| Compound | Space group | System | Theory | Remark | Result |
|---|---|---|---|---|---|
| Zn5ScCa4 | P4/mmm | - | r²SCAN | - | Sc 3d PDOS per atom integrated over occupied states 2.2; DOS-weighted average of E − EF over occupied Sc 3d states -1.40 eV; Zn 3d PDOS per atom integrated over occupied states 10; DOS-weighted average of E − EF over occupied Zn 3d states -7.17 eV |
| InMg2AgS4 | I-42m | - | r²SCAN | - | average LO phonon energy 42 meV |
| Hf2ON2 | C2/c | - | r²SCAN shifted to the HSE06 gap | - | direct absorption edge (α = 1 μm⁻¹) 3.53 eV; calculated blueshift of the absorption onset from the bandgap 0.16 eV; direct absorption edge (α = 10 μm⁻¹) 3.82 eV; direct absorption coefficient at 589 nm 0.00 per μm; ideal solar conversion efficiency of a 0.5 micron thick PV cell without phonon-assisted absorption 1.1 % |
| Sn6Mn6Dy | P6/mmm | - | r²SCAN | - | V/N 19.3 Å^3/atom |
| PbK2S2 | P21/c | - | r²SCAN+rVV10 | - | energy above hull (E_hull) 18 meV atom⁻¹; crystal binding energy relative to isolated atoms 3.28 eV atom⁻¹; density 3.72 g/cc; SOC-corrected formation energy -1.034 eV atom⁻¹ |
| V2S3 | P21/m | - | r²SCAN | - | V/N 17.2 Å^3/atom |
| ScCdAgCl6 | P-31c | - | r²SCAN+rVV10 shifted to the HSE06 gap | - | refractive index extrapolated to infinite wavelength 1.89; ε_inf 3.59; n at 589 nm 1.94; long-wavelength birefringence 0.017; 589 nm birefringence 0.017; Abbe number Vd 28 |
| KCaBe2(BO3)2F | P-31c | holes | HSE06+SOC | - | absolute Seebeck coefficient S(T = 600 K) at doping level N = 1e+18 cm⁻³ 809 uV/K; absolute Seebeck coefficient S(T = 600 K) at doping level N = 1e+19 cm⁻³ 610 uV/K; absolute Seebeck coefficient S(T = 600 K) at doping level N = 1e+20 cm⁻³ 412 uV/K; absolute Seebeck coefficient S(T = 600 K) at doping level N = 1e+21 cm⁻³ 213 uV/K |
| VPbKO4 | Pnma | - | r²SCAN | has imaginary modes; without LO-TO splitting | ω_max(Γ) 899 cm⁻¹ |
| Sc6Ge2BiTe3 | C2/m | - | r²SCAN | - | N(EF) including spin-orbit coupling 0.27 per eV per atom |
| Sn0.05Cd0.95Se | P63mc | random substitutional alloy | r²SCAN+rVV10 | - | mixing enthalpy 12.0 meV atom⁻¹; mixing enthalpy interaction parameter 0.505 eV per shared site; density 5.57 g/cc; departure of the cell volume from Vegard's law (positive if larger) -0.4 % |
| In3Cd15Zr36N19 | P-6m2 | - | r²SCAN | - | G-modulus 81 GPa; Young's modulus of elasticity 202 GPa |
| Fe9Mo2Hf | R-3m | - | r²SCAN | - | d ln M/d ln V 0.95; incompressibility K 180 GPa |
| Ni7Gd3B2 | P63/mmc | - | r²SCAN | - | V/N 13.2 Å^3/atom |
| InAu4La | F-43m | - | r²SCAN | - | electronic density of states at the Fermi level N(EF) 0.14 per eV per atom |
| Ta3LaO9 | Pnma | La self-interstitial, under the most favorable growth conditions for the defect | r²SCAN with HSE06 band edges | - | formation energy (charge +3, Fermi level at VBM) -8.19 eV |